{"formula": "SrPtAs", "sg": "P6̄m2", "xc": "MACE-MPA-0 (machine-learned potential)", "unit cell volume (3 atoms) [Å³]": 71.55}
{"formula": "Pt₈In", "sg": "I4/mmm", "xc": "N12", "unit cell volume (18 atoms) [Å³]": 280.0}
{"formula": "IrPtGe2Si2", "sg": "R-3m", "xc": "PBEsol", "volume of the unit cell (hexagonal axes) [Å³]": 297.9, "number of formula units Z": 3}
{"formula": "Cu₂MgSiTe₄", "sg": "R3̄m", "xc": "r2SCAN+rVV10", "unit cell volume (hexagonal axes, Z = 3) [Å³]": 536.6}
{"formula": "ZrSb₂", "sg": "Fddd", "xc": "PBEsol", "volume of the unit cell [Å³]": 551.7, "number of formula units Z": 8}
{"formula": "GaP", "sg": "Pa3̄", "xc": "GFN1-xTB (tight binding)", "conventional cell volume (16 atoms) [Å³]": 335.4, "volume per atom [Å³]": 20.96}
{"formula": "Ac₃Ni₂GaO₉", "sg": "P3̄m1", "xc": "r2SCAN+U", "conventional cell volume [Å³]": 180.6, "number of formula units Z": 1}
{"formula": "GeSi₆C₇", "sg": "R3m", "xc": "rev-vdW-DF2", "unit cell volume (hexagonal axes, Z = 3) [Å³]": 469.0, "volume per atom [Å³]": 11.17}
{"formula": "Rb2PO3", "sg": "C2/m", "xc": "r²SCAN", "volume of the unit cell (24 atoms) [Å³]": 480.7}
{"formula": "ZnSe₂", "sg": "Fm3̄m", "xc": "r²SCAN", "unit cell volume (12 atoms) [Å³]": 256.5, "volume per atom [Å³]": 21.38}
{"formula": "V₂WB₆", "sg": "R3̄m", "xc": "PET-OMat-S (machine-learned potential)", "volume of the unit cell (hexagonal axes, 27 atoms) [Å³]": 222.1}
{"formula": "Sc3ZnC", "sg": "Pm-3m", "xc": "SevenNet-0 (machine-learned potential)", "cell volume (Z = 1) [Å³]": 91.03}
{"formula": "LuB₃O₆", "sg": "Pca2₁", "xc": "r²SCAN", "volume of the conventional unit cell [Å³]": 335.2, "number of formula units Z": 4}
{"formula": "LiAlAsCl7", "sg": "P63mc", "xc": "r²SCAN", "unit-cell volume (Z = 2) [Å³]": 583.2}
{"formula": "C₂H₆Zn", "sg": "P2₁/c", "xc": "r2SCAN+D3(BJ)", "volume of the unit cell (36 atoms) [Å³]": 333.3}
{"formula": "CoInIrS₄", "sg": "P4₁22", "xc": "r2SCAN+rVV10", "unit cell volume [Å³]": 526.4, "number of formula units Z": 4}